r²SCAN+rVV10 gives ScRu3Si2 [P6/mmm, hexagonal] a cell volume of 91.74 Å³ and a number of atoms in the cell of 6. PBEsol gives PbGe5C2 [P3m1] a cell volume of 140.5 Å³ and a number of formula units Z of 1. r2SCAN gives RuO3 (ruthenium trioxide) [P6322, hexagonal] a cell volume of 83.76 Å³ and a number of atoms in the cell of 8. PBEsol predicts that Zr3Ge2Sn [P3m1, trigonal] has a cell volume of 271.4 Å³, a number of atoms in the cell of 12 and a volume per atom of 22.62 Å³. PBEsol predicts that LiScTi2O6 [R3] has a cell volume (hexagonal axes) of 309.8 Å³, a number of formula units Z of 3 and a volume per atom of 10.33 Å³. PBEsol predicts that CaWO4 (calcium tungsten oxide) [P2/c, monoclinic] has a cell volume of 153.3 Å³ and a number of formula units Z of 2. PBEsol gives ScC2 [P6/mmm, hexagonal] a cell volume of 24.50 Å³ and a number of atoms in the cell of 3. PBE gives MoOCl3 (molybdenum oxytrichloride) [P42nm, tetragonal] a cell volume of 577.2 Å³ and a number of formula units Z of 4. PBEsol gives Ga2Al2N3P [Cmm2, orthorhombic] a cell volume (16 atoms) of 207.4 Å³ and a volume per atom of 12.96 Å³. PET-OMat-S (machine-learned potential) predicts that In2PSb [Pmc21, orthorhombic] has a cell volume of 249.6 Å³ and a number of formula units Z of 2. HSE06 predicts that TiHg2Cu3 [P-3m1, trigonal] has a cell volume of 92.78 Å³ and a number of atoms in the cell of 6. HISS predicts that Ca4Pt [P2/m, monoclinic] has a cell volume of 190.9 Å³ and a number of atoms in the cell of 5. r²SCAN+rVV10 predicts that Ba3Al2P4 [C2/c, monoclinic] has a cell volume (Z = 4) of 993.2 Å³. r2SCAN gives La3CuGeSe7 [P63, hexagonal] a cell volume of 623.3 Å³, a number of formula units Z of 2 and a volume per atom of 25.97 Å³. MS1 gives Zn2RhCu [P4mm, tetragonal] a cell volume (4 atoms) of 51.85 Å³ and a volume per atom of 12.96 Å³. r²SCAN+U gives CuV4O11 [Cm] a cell volume of 369.0 Å³ and a number of formula units Z of 2. PBEsol predicts that HfTiO4 [P21] has a cell volume (12 atoms) of 125.5 Å³ and a volume per atom of 10.46 Å³. r2SCAN gives Mg2Ni3Si Laves phase a cell volume (hexagonal axes, 18 atoms) of 232.7 Å³. MACE-MPA-0 (machine-learned potential) gives NiAuTe [P4/nmm, tetragonal] a cell volume (6 atoms) of 115.1 Å³ and a volume per atom of 19.18 Å³. r2SCAN predicts that RuGe2 [C2/m, monoclinic] has a cell volume (Z = 4) of 186.7 Å³ and a volume per atom of 15.56 Å³. r2SCAN predicts that Cu3AlS4 [I-42m, tetragonal] has a cell volume of 286.4 Å³ and a number of formula units Z of 2. SevenNet-0 (machine-learned potential) gives MgCu2Se2 [P-3m1, trigonal] a cell volume (5 atoms) of 90.34 Å³. r2SCAN predicts that TbCd3 [P63/mmc, hexagonal] has a cell volume of 185.5 Å³, a number of atoms in the cell of 8 and a volume per atom of 23.19 Å³. r2SCAN predicts that CsRb2K2Br5 [Immm] has a cell volume (20 atoms) of 817.8 Å³. r2SCAN gives YSc2ZrO [P4/mmm, tetragonal] a cell volume of 100.2 Å³, a number of formula units Z of 1 and a volume per atom of 20.04 Å³. r2SCAN gives CaAuBi [P63mc, hexagonal] a cell volume (6 atoms) of 157.6 Å³. HSE06 gives MgCN2 [R-3m] a cell volume (hexagonal axes) of 130.9 Å³, a number of formula units Z of 3 and a volume per atom of 10.91 Å³. r2SCAN predicts that CsCl-type NbRu has a cell volume of 31.58 Å³ and a number of atoms in the cell of 2. PBE predicts that Sn3PbSe4 [Pm-3m, cubic] has a cell volume of 226.9 Å³, a number of formula units Z of 1 and a volume per atom of 28.36 Å³. BEEF-vdW gives InSn [P21/m, monoclinic] a cell volume (Z = 2) of 115.5 Å³ and a volume per atom of 28.87 Å³. r²SCAN+rVV10 gives Cs3Sc3NpSe8 [R-3m] a cell volume (hexagonal axes) of 1392 Å³ and a number of formula units Z of 3. vdW-DF-cx predicts that MnZrO2Br2 [Pmm2] has a cell volume (Z = 1) of 122.5 Å³.